Calculated properties

## cubic MgNi2 in Fd-3m, no. 227
r²SCAN, harmonic results
edge wavenumber ratio ν_high/ν_low for the first gap in the r2SCAN lattice vibration spectrum (1 in the absence of a gap): 1
zero-point vibrational energy (ZPVE) from the r2SCAN meta-GGA: 38.8 meV atom⁻¹
vibrational contribution to the entropy at 298 K using the r²SCAN functional: 82.5 J/(mol K)
measured: MgNi2 (P63/mmc): standard entropy 88.7 J/(mol K) (298 K)

## Ti3BeB5 in R32
r²SCAN, harmonic results
edge wavenumber ratio ν_high/ν_low for the first gap in the r2SCAN lattice vibration spectrum (1 in the absence of a gap): 1.15
zero-point vibrational energy (ZPVE) from the r2SCAN meta-GGA: 98.9 meV atom⁻¹
vibrational contribution to the entropy at 298 K using the r²SCAN functional: 90.0 J/(mol K)